Calculated properties

InGaBi₂ in I4̄2d by PET-OMat-S (machine-learned potential) (remark: metallic, and in good metals electrons carry most of the heat; the lattice part leaves out scattering by electrons, so may be too high) → lowest zone-center optical phonon frequency (negative if imaginary) 21.43 1/cm, Tr(κL)/3 at 300 K 5.302 W m-1 K-1, in-plane (⊥ c) lattice thermal conductivity at 300 K 5.461 W m-1 K-1, κL along the c axis at 300 K 4.984 W m-1 K-1, mean phonon thermal conductivity κph at 300 K, excluding phonon-isotope scattering 5.306 W m-1 K-1
Ti₃Ru₄Pt in Pmmm by GGA-PBEsol → lowest zone-center optical phonon frequency (negative if imaginary) -50.77 1/cm
GaAl₄P₃As₂ in R3m by r2SCAN meta-GGA → lowest zone-center optical phonon frequency (negative if imaginary) 58.14 1/cm
MnIn₂ in P4/mmm by PET-OMat-S (machine-learned potential) → lowest zone-center optical phonon frequency (negative if imaginary) 78.26 1/cm
Z-phase TaCrN in P4/nmm by HISS → lowest zone-center optical phonon frequency (negative if imaginary) 117.8 1/cm
ZrMoSi in I4/mmm by GGA-PBEsol → lowest zone-center optical phonon frequency (negative if imaginary) 139.1 1/cm
BeZnSi₂As₄ in I4̄2m by r2SCAN meta-GGA → lowest zone-center optical phonon frequency (negative if imaginary) 100.5 1/cm, Tr(κL)/3 at 300 K 40.14 W m-1 K-1, in-plane (⊥ c) lattice thermal conductivity at 300 K 42.15 W m-1 K-1, κL along the c axis at 300 K 36.10 W m-1 K-1, mean phonon thermal conductivity κph at 300 K, excluding phonon-isotope scattering 42.38 W m-1 K-1
La2LuNi9 in R-3m by SevenNet-0 (machine-learned potential) → lowest zone-center optical phonon frequency (negative if imaginary) 59.10 1/cm
MgZnTl₂F₆ in Fm3̄m by r2SCAN meta-GGA → lowest zone-center optical phonon frequency (negative if imaginary) 63.03 1/cm, mean high-frequency relative permittivity 3.153, static refractive index n(0) averaged over directions 1.776, optical birefringence (extraordinary minus ordinary) 0.000
NbN in I4₁md, +2.4% biaxial strain in the (001) plane, other dimensions held by GGA-PBEsol → lowest zone-center optical phonon frequency (negative if imaginary) 209.8 1/cm
Zn₂ZrTi in P4mm by PET-OMAD-S (machine-learned potential) → lowest zone-center optical phonon frequency (negative if imaginary) 122.1 1/cm
PdPt₂Bi₂ in R3̄m by SevenNet-0 (machine-learned potential) → lowest zone-center optical phonon frequency (negative if imaginary) 63.22 1/cm
Fe4PtNi in Pmmm by GGA-PBEsol → lowest zone-center optical phonon frequency (negative if imaginary) 92.33 1/cm
Nb₂Rh₂InSb in I4̄2d by PET-OMAD-S (machine-learned potential) → lowest zone-center optical phonon frequency (negative if imaginary) 95.17 1/cm
La₂SH₄ in R3̄m, on the lattice of Ac2SH4 by r2SCAN meta-GGA → lowest zone-center optical phonon frequency (negative if imaginary) 67.82 1/cm, mean high-frequency relative permittivity 6.031, static refractive index n(0) averaged over directions 2.456, optical birefringence (extraordinary minus ordinary) -0.088
Cu2HgSnSe2Te2 in Fmm2 by GGA-PBEsol → lowest zone-center optical phonon frequency (negative if imaginary) 33.58 1/cm
Mn₄S₃Se in Cm by GGA-PBEsol (remark: not the ground state) → lowest zone-center optical phonon frequency (negative if imaginary) 52.59 1/cm
Ag2CdVS2Te2 in Fmm2 by r2SCAN meta-GGA → lowest zone-center optical phonon frequency (negative if imaginary) 35.76 1/cm
MgCdHgSe₃ in P4̄m2 by r2SCAN meta-GGA → lowest zone-center optical phonon frequency (negative if imaginary) 19.87 1/cm, Tr(κL)/3 at 300 K 1.273 W m-1 K-1, in-plane (⊥ c) lattice thermal conductivity at 300 K 1.590 W m-1 K-1, κL along the c axis at 300 K 0.640 W m-1 K-1, mean phonon thermal conductivity κph at 300 K, excluding phonon-isotope scattering 1.290 W m-1 K-1
Ca₂La₄Pb₂ON in I4/mmm, on the lattice of Ca2La4Sn2ON by r2SCAN meta-GGA → lowest zone-center optical phonon frequency (negative if imaginary) 52.17 1/cm
Pb2BiNbO6 in P4/mmm by PET-OMat-S (machine-learned potential) → lowest zone-center optical phonon frequency (negative if imaginary) -230.4 1/cm
SrCaTe₂ in P4/mmm by GGA-PBEsol → lowest zone-center optical phonon frequency (negative if imaginary) 48.84 1/cm, Tr(κL)/3 at 300 K 6.775 W m-1 K-1, in-plane (⊥ c) lattice thermal conductivity at 300 K 6.871 W m-1 K-1, κL along the c axis at 300 K 6.585 W m-1 K-1, mean phonon thermal conductivity κph at 300 K, excluding phonon-isotope scattering 6.916 W m-1 K-1
Li7Cu in Pmmm by GGA-PBEsol → lowest zone-center optical phonon frequency (negative if imaginary) 50.91 1/cm
TaNbGe in Fmmm, -1% uniaxial strain along [001] by GGA-PBEsol → lowest zone-center optical phonon frequency (negative if imaginary) 82.88 1/cm
Nb₃Au in Pm3̄n, +3% biaxial strain in the (111) plane by PET-OMat-S (machine-learned potential) → lowest zone-center optical phonon frequency (negative if imaginary) 70.14 1/cm
In₄GaAl₃P₈ in P4̄m2 by r2SCAN meta-GGA → lowest zone-center optical phonon frequency (negative if imaginary) 47.00 1/cm, Tr(κL)/3 at 300 K 33.13 W m-1 K-1, in-plane (⊥ c) lattice thermal conductivity at 300 K 39.15 W m-1 K-1, κL along the c axis at 300 K 21.08 W m-1 K-1, mean phonon thermal conductivity κph at 300 K, excluding phonon-isotope scattering 33.34 W m-1 K-1
Na2Mg2Si2O7 in P-31m by PET-OMAD-S (machine-learned potential) → lowest zone-center optical phonon frequency (negative if imaginary) -42.68 1/cm
Fe₃Cu₄Ga in P4/mmm by r2SCAN meta-GGA → lowest zone-center optical phonon frequency (negative if imaginary) 120.5 1/cm
Sc₄NS₃ in Cmmm by GGA-PBEsol → lowest zone-center optical phonon frequency (negative if imaginary) 151.3 1/cm, λep 0.325, electron mean free path λ (300 K) 6.627 nm
NbC in Cmcm by GGA-PBEsol → lowest zone-center optical phonon frequency (negative if imaginary) 180.6 1/cm
Ta2ZnC in R-3m by GGA-PBEsol → lowest zone-center optical phonon frequency (negative if imaginary) 117.2 1/cm, phonon-limited basal-plane resistivity at 300 K 33.48 micro-ohm cm, phonon-limited electrical resistivity ρc at 300 K 25.39 micro-ohm cm, λep 0.287, electron mean free path λ (300 K) 9.611 nm
Sn₆SiO₈ in F4̄3m, at 10 GPa by r2SCAN meta-GGA → lowest zone-center optical phonon frequency (negative if imaginary) -103.5 1/cm